Compound; Symmetry; Functional; Unit cell volume (8 atoms) [Å³]
Cd2Cs3Pb2Rb; Pm; DFT-PBEsol; 355.6